Q: What does r²SCAN give for intermetallic BaY2In2 (space group P4/mbm)?
A: The (ρλ)_max (worst transport axis) is 39.0 ×10⁻¹⁶ Ω m² and the degree of spin polarization of the current is -11 %.